Computed values

Formula  Symmetry  Case  Theory  Result
Hf3AlN  Cmcm  Co substituting for Al, 1 in 6  r2SCAN  energy of substitution 0.92 eV
Eu(SH)Br  P6<sub>3</sub>mc  -  r²SCAN+rVV10  mean atomic volume 25.8 Å3/atom